Q: What does DFT (r2SCAN) give for Bi5Os2O12 (bismuth osmium oxide) (C2/m, monoclinic)?
A: The mh* (18° from a) is 0.99 m₀, the mh* (18° from c*) is 2.0 m₀ and the hole effective mass along b is 2.5 m₀.

Task: estimate the DFT (r2SCAN) result for B14O3Y10 (P-3m1, trigonal).
Answer: magnetic moment per atom 0.0 μB per atom

Task: estimate the DFT (r2SCAN) result for Ba3ZnIrO6 (barium zinc iridium oxide) (C2/c, monoclinic).
Answer: rms displacement of Ir along the a axis at 298 K 0.062 angstrom, RMS atomic displacement (Ir, b axis, 298 K) 0.077 angstrom, square root of the c-axis mean-square displacement (MSD) of Ir at 298 K 0.065 angstrom, rms displacement of O along the a axis at 298 K 0.096 angstrom, RMS atomic displacement (O, b axis, 298 K) 0.103 angstrom and square root of the c-axis mean-square displacement (MSD) of O at 298 K 0.104 angstrom

Task: estimate the DFT (r2SCAN) result for AsHf8Sb2 (C2/m, monoclinic).
Answer: Vzz(Sb) -7.72 ×10²¹ V/m², asymmetry parameter of the electric field gradient at Sb 0.51, magnitude of e²qQ/h at the Sb site 101 MHz, highest Sb NQR frequency 29.1 MHz, Vzz(As) 2.77 ×10²¹ V/m² and asymmetry parameter of the electric field gradient at As 0.25

Task: estimate the DFT (r2SCAN) result for Ni3Ir (Pnma).
Answer: mean Bader atomic volume of nickel 10.4 Å3 and mean Bader atomic volume of iridium 15.6 Å3

Q: What does r²SCAN+rVV10 give for C6H4F2O (P212121)?
A: The hole eff. mass (a direction) is 3.6 m₀, the hole effective mass along b is 6.3 m₀ and the c-axis hole effective mass is 35 m₀.

Q: What does DFT (r2SCAN) give for YIrP (yttrium iridium phosphide) (P63/mmc, hexagonal)?
A: The PDOS(EF) of yttrium 4d orbitals per eV per atom of Y is 0.61, the PDOS(EF) of iridium 5d orbitals per eV per atom of Ir is 0.56 and the PDOS(EF) of phosphorus 3p orbitals per eV per atom of P is 0.34.

Task: estimate the hybrid DFT (HSE06) result for the K-Mg-Bi compound KMgBi (P4/nmm, tetragonal) (at a pressure of 8 GPa).
Answer: volume per atom 27 Å^3/atom

Task: estimate the hybrid DFT (HSE06) result for K4CePu3O12 (potassium cerium plutonium oxide) (P-1, triclinic).
Answer: computed band-gap energy 2.4 eV

Task: estimate the DD-RSH-CAM result for AlBGaP3 (C2221, orthorhombic).
Answer: computed band-gap energy 1.9 eV

Q: What does r²SCAN+rVV10 give for Y6Bi5Sb (yttrium bismuth antimonide) (C2/m, monoclinic)?
A: The unscreened Drude ħω_p is 2.20 eV, the first (lowest) plasmon energy is 14.89 eV, the fraction of incident sunlight absorbed by an opaque specimen is 59 %, the daylight transmission at 10 nm thickness is 32 %, the spectral width of the indefinite-permittivity range is 0.00 eV and the mean imaginary dielectric constant ε₂ due to interband transitions at wavelengths of 800 to 2500 nm is 8.6.

Task: estimate the G0W0 with spin-orbit coupling result for NaBi2VO6 (sodium bismuth vanadium oxide) (Cc, monoclinic).
Answer: computed band-gap energy 4.2 eV

Q: What does r²SCAN+D4 give for AsBiO3 (Cc, monoclinic)?
A: The computed smallest direct band-gap energy Eg,dir is 3.39 eV.

Task: estimate the HISS result for the Pd-Ag compound PdAg3 (Pm-3m, cubic) (remark: doubtful).
Answer: electronic density of states near the Fermi level (within about 0.2 eV) 0.196 states/eV per atom

Task: estimate the r²SCAN+rVV10 result for Sb2TeY4 (I-42d, tetragonal).
Answer: plasma energy ħω_p 1.88 eV, root mean square (RMS) electron velocity on the Fermi surface 2.37 ×10⁵ m/s, ρ0 × λ 34.2 ×10⁻¹⁶ Ω m², lowest Drude plasma frequency 1.84 eV, maximum Drude plasma frequency 1.96 eV and ρλ along the most favorable axis 31.7 ×10⁻¹⁶ Ω m²

Q: What does hybrid DFT (HSE06) give for Al4SiC4 (P63mc) (-3% biaxial strain in the (0001) plane, other dimensions held)?
A: The average electron effective mass is 0.33 m₀.

Q: What does DFT (r2SCAN) give for BaRh5As2 (Immm)?
A: The ε1 at 633 nm is -3.7 and the imaginary relative permittivity (2nk) at 633 nm is 23.

Task: estimate the r²SCAN+U result for NpTaO4 (P2/c).
Answer: E_hull 0.0 meV per atom and ρ 9.94 g/cc

Q: What does DFT (r2SCAN) give for La2Co3PdAs4 (lanthanum cobalt palladium arsenide) (P-4m2, tetragonal)?
A: The volume per atom is 17 Å^3/atom.

Task: estimate the hybrid DFT (HSE06) result for mercury(II) iodide nitrate (Hg(NO3)I) (Pnma, orthorhombic).
Answer: computed Eg (1L) 4.02 eV

Task: estimate the DFT (r2SCAN) result for Ti3B4 (titanium boride) (Immm, orthorhombic).
Answer: G-modulus 226 GPa, modulus of elasticity 513 GPa, Poisson's ratio 0.13, ρ 4.58 g/cc, bulk modulus of elasticity 232 GPa and elastic anisotropy index Aᵁ 0.12
When it is measured, the density is 4.56 g/cm³ (orthorhombic, theoretical (X-ray) density).

Q: What does DFT (r2SCAN) give for HgBeSe2 (I-42d) (at 300 K)?
A: The third- to second-order force ratio F3/F2 in percent at classical thermal displacements is 22, the four-phonon share of heat-carrying phonon scattering in per cent is 26 and the percentage contribution of tunneling to thermal conductivity is 8.

Q: What does r²SCAN+D3(BJ) give for WSnS4 (tungsten tin sulfide) (P-6m2, hexagonal)?
A: The frequency of the lowest Γ-point optical mode (negative values denote imaginary frequencies) is 25.77 cm⁻¹.

Task: estimate the r²SCAN+rVV10 result for Sr2AgBiS4 (strontium silver bismuth sulfide) (P2/m, monoclinic).
Answer: rate of change of the band gap with pressure 0.0 meV/GPa, computed band gap volume deformation potential 0.00 eV, computed slope of the minimum direct gap vs. ln(V/V0) 0.00 eV and bulk modulus of elasticity 61.9 GPa